DFT (r2SCAN) predicts that BaSbO2Cl (space group Cmcm) has a Vzz at the Ba nucleus of 0.64 ×10²¹ V/m², an EFG asymmetry (Ba) of 0.84, a modulus of the barium nuclear quadrupole coupling e²Qq/h of 3.68 MHz, a highest pure quadrupole resonance frequency of barium of 2.04 MHz, a Vzz at the Sb nucleus of -30.2 ×10²¹ V/m² and an EFG asymmetry (Sb) of 0.27.
DFT (r2SCAN) predicts that Zn3ZrSc2 (space group P-3m1) has a Vzz at the Sc nucleus of 0.45 ×10²¹ V/m², an EFG asymmetry (Sc) of 0.01, a modulus of the scandium nuclear quadrupole coupling e²Qq/h of 2.39 MHz, a highest pure quadrupole resonance frequency of scandium of 0.513 MHz, a Vzz at the Zr nucleus of -2.85 ×10²¹ V/m² and an EFG asymmetry (Zr) of 0.05.
DFT (r2SCAN) gives Li2GeSeS2 (space group Cmc21) a Vzz at the Li nucleus of 0.107 ×10²¹ V/m², an EFG asymmetry (Li) of 0.19, a modulus of the lithium nuclear quadrupole coupling e²Qq/h of 0.103 MHz, a highest pure quadrupole resonance frequency of lithium of 0.052 MHz, a Vzz at the Ge nucleus of -9.01 ×10²¹ V/m² and an EFG asymmetry (Ge) of 0.78.
DFT (r2SCAN) gives Hf8ON2 (space group C2/m) a Vzz at the O nucleus of -1.23 ×10²¹ V/m², an EFG asymmetry (O) of 0.43, a modulus of the oxygen nuclear quadrupole coupling e²Qq/h of 0.762 MHz, a highest pure quadrupole resonance frequency of oxygen of 0.221 MHz, a Vzz at the N nucleus of 2.71 ×10²¹ V/m² and an EFG asymmetry (N) of 0.39.
DFT (r2SCAN) predicts that BaNi2Ga2 (space group P21/c) has a Vzz at the Ba nucleus of -8.67 ×10²¹ V/m², an EFG asymmetry (Ba) of 0.84, a modulus of the barium nuclear quadrupole coupling e²Qq/h of 49.5 MHz and a highest pure quadrupole resonance frequency of barium of 27.5 MHz.
DFT (r2SCAN) gives FeZn2Al (space group I4/mmm) a Vzz at the Al nucleus of 2.54 ×10²¹ V/m², an EFG asymmetry (Al) of 0.00, a modulus of the aluminum nuclear quadrupole coupling e²Qq/h of 9.01 MHz and a highest pure quadrupole resonance frequency of aluminum of 2.70 MHz.
DFT (r2SCAN) gives Zn3Co2Si (space group Fd-3m) a Vzz at the Co nucleus of -1.55 ×10²¹ V/m², an EFG asymmetry (Co) of 0.00, a modulus of the cobalt nuclear quadrupole coupling e²Qq/h of 15.7 MHz, a highest pure quadrupole resonance frequency of cobalt of 3.37 MHz, a Vzz at the Zn nucleus of -6.74 ×10²¹ V/m² and an EFG asymmetry (Zn) of 0.51.
DFT (r2SCAN) predicts that ThCdAsN (space group R-3m) has a Vzz at the Th nucleus of 5.95 ×10²¹ V/m², an EFG asymmetry (Th) of 0.00, a modulus of the thorium nuclear quadrupole coupling e²Qq/h of 448 MHz, a highest pure quadrupole resonance frequency of thorium of 134 MHz, a Vzz at the Cd nucleus of 7.18 ×10²¹ V/m² and an EFG asymmetry (Cd) of 0.00.
DFT (r2SCAN) predicts that HfMn2Ga4 (space group I4/mmm) has a Vzz at the Hf nucleus of 13.7 ×10²¹ V/m², an EFG asymmetry (Hf) of 0.01, a modulus of the hafnium nuclear quadrupole coupling e²Qq/h of 1116 MHz, a highest pure quadrupole resonance frequency of hafnium of 239 MHz, a Vzz at the Mn nucleus of -5.57 ×10²¹ V/m² and an EFG asymmetry (Mn) of 0.03.
DFT (r2SCAN) predicts that Mg3YCs2F12 (space group R-3m) has a Vzz at the Cs nucleus of -0.77 ×10²¹ V/m², an EFG asymmetry (Cs) of 0.00, a modulus of the cesium nuclear quadrupole coupling e²Qq/h of 0.064 MHz, a highest pure quadrupole resonance frequency of cesium of 0.014 MHz, a Vzz at the Y nucleus of 5.65 ×10²¹ V/m² and an EFG asymmetry (Y) of 0.00.
DFT (r2SCAN) gives RuNi2La8 (space group C2/m) a Vzz at the Ni nucleus of 6.95 ×10²¹ V/m², an EFG asymmetry (Ni) of 0.73, a modulus of the nickel nuclear quadrupole coupling e²Qq/h of 27.2 MHz, a highest pure quadrupole resonance frequency of nickel of 14.8 MHz, a Vzz at the Ru nucleus of -2.17 ×10²¹ V/m² and an EFG asymmetry (Ru) of 0.50.
DFT (r2SCAN) gives AlZnMg14O16 (space group Pmmm) a Vzz at the Zn nucleus of 7.40 ×10²¹ V/m², an EFG asymmetry (Zn) of 0.72, a modulus of the zinc nuclear quadrupole coupling e²Qq/h of 21.8 MHz, a highest pure quadrupole resonance frequency of zinc of 6.05 MHz, a Vzz at the Al nucleus of -4.58 ×10²¹ V/m² and an EFG asymmetry (Al) of 0.52.
r²SCAN+rVV10 gives PdTeS (space group P3m1) a Vzz at the Te nucleus of 2.54 ×10²¹ V/m², an EFG asymmetry (Te) of 0.00, a Vzz at the S nucleus of 2.52 ×10²¹ V/m², an EFG asymmetry (S) of 0.00, a modulus of the sulfur nuclear quadrupole coupling e²Qq/h of 4.24 MHz and a highest pure quadrupole resonance frequency of sulfur of 2.12 MHz.
r²SCAN+rVV10 predicts that AlAg2TlSe4 (space group I-4) has a Vzz at the Se nucleus of 16.6 ×10²¹ V/m² and an EFG asymmetry (Se) of 0.83.
r²SCAN+rVV10 predicts that SnFrP (space group P63mc) has a Vzz at the Fr nucleus of -32.9 ×10²¹ V/m², an EFG asymmetry (Fr) of 0.00, a Vzz at the Sn nucleus of -16.3 ×10²¹ V/m², an EFG asymmetry (Sn) of 0.00, a Vzz at the P nucleus of -4.35 ×10²¹ V/m² and an EFG asymmetry (P) of 0.00.
DFT (r2SCAN) gives Al4RhSr (space group Pmma) a Vzz at the Sr nucleus of -4.09 ×10²¹ V/m², an EFG asymmetry (Sr) of 0.89, a modulus of the strontium nuclear quadrupole coupling e²Qq/h of 30.2 MHz, a highest pure quadrupole resonance frequency of strontium of 4.69 MHz, a Vzz at the Rh nucleus of 1.86 ×10²¹ V/m² and an EFG asymmetry (Rh) of 0.43.
r²SCAN+rVV10 predicts that BiSr5P2 (space group I4/mcm) has a Vzz at the Bi nucleus of -6.07 ×10²¹ V/m², an EFG asymmetry (Bi) of 0.00, a modulus of the bismuth nuclear quadrupole coupling e²Qq/h of 61.9 MHz, a highest pure quadrupole resonance frequency of bismuth of 10.3 MHz, a Vzz at the P nucleus of -1.82 ×10²¹ V/m² and an EFG asymmetry (P) of 0.26.
DFT (r2SCAN) predicts that Mg6RhCu2 (space group P-3m1) has a Vzz at the Cu nucleus of -0.39 ×10²¹ V/m², an EFG asymmetry (Cu) of 0.00, a modulus of the copper nuclear quadrupole coupling e²Qq/h of 2.08 MHz and a highest pure quadrupole resonance frequency of copper of 1.04 MHz.
r²SCAN+U gives PuLi2Cs3Br9 (space group P-3m1) a Vzz at the Li nucleus of 0.12 ×10²¹ V/m², an EFG asymmetry (Li) of 0.00, a modulus of the lithium nuclear quadrupole coupling e²Qq/h of 0.116 MHz and a highest pure quadrupole resonance frequency of lithium of 0.058 MHz.
DFT (r2SCAN) gives CrPSe (space group P213) a Vzz at the Se nucleus of 26.9 ×10²¹ V/m² and an EFG asymmetry (Se) of 0.00.
DFT (r2SCAN) gives Ga2InMg3Ca3 (space group P-62m) a Vzz at the Ga nucleus of 6.53 ×10²¹ V/m², an EFG asymmetry (Ga) of 0.00, a modulus of the gallium nuclear quadrupole coupling e²Qq/h of 27.0 MHz and a highest pure quadrupole resonance frequency of gallium of 13.5 MHz.
DFT (r2SCAN) gives cobalt distannide (space group Cmce) a Vzz at the Co nucleus of 0.80 ×10²¹ V/m², an EFG asymmetry (Co) of 0.93, a modulus of the cobalt nuclear quadrupole coupling e²Qq/h of 8.13 MHz and a highest pure quadrupole resonance frequency of cobalt of 1.58 MHz.
DFT (r2SCAN) predicts that Ag2Pt2Pd5 (space group P-1) has a Vzz at the Ag nucleus of -0.52 ×10²¹ V/m² and an EFG asymmetry (Ag) of 0.62.
DFT (r2SCAN) gives CoNi3S4 (space group P-43m) a Vzz at the Ni nucleus of -0.43 ×10²¹ V/m², an EFG asymmetry (Ni) of 0.00, a modulus of the nickel nuclear quadrupole coupling e²Qq/h of 1.68 MHz, a highest pure quadrupole resonance frequency of nickel of 0.842 MHz, a Vzz at the Co nucleus of 0.00 ×10²¹ V/m² and a Vzz at the S nucleus of 2.00 ×10²¹ V/m².